Computed values

Bi2CuScS5 [Cmc21], electrons; HSE06 + spin-orbit coupling; Seebeck coefficient at 600 K (doping 1e+18 per cm³): -577 μV/K; Seebeck coefficient at 600 K (doping 1e+19 per cm³): -382 μV/K; Seebeck coefficient at 600 K (doping 1e+20 per cm³): -211 μV/K; Seebeck coefficient at 600 K (doping 1e+21 per cm³): -73 μV/K
La2VWN4 [Pmma], 2/2 superlattice; GGA-PBEsol; calculated band gap: 0.00 eV
silicon monotelluride [Cmc21], p-type carriers; r²SCAN + spin-orbit coupling (remark: The undoped crystal's own electrons and holes change the coefficient by 10 μV/K or more up to 10¹⁸ per cm³ at 600 K and up to 10¹⁹ at 900 K, and the second set's often at heavier doping and lower temperature too. Those values, of which some even have their sign reversed, hang on the gap, and on giving electrons and holes the same relaxation time. r2SCAN usually makes a gap too narrow. HSE06 gives these bands a gap of 0.91 eV); Seebeck coefficient at 900 K (doping 1e+18 per cm³): -98 μV/K; Seebeck coefficient at 900 K (doping 1e+19 per cm³): 325 μV/K; Seebeck coefficient at 900 K (doping 1e+20 per cm³): 335 μV/K; Seebeck coefficient at 900 K (doping 1e+21 per cm³): 151 μV/K
SrCu2Sn2 [C2/m]; HSE; volume: 22.6 Å³ per atom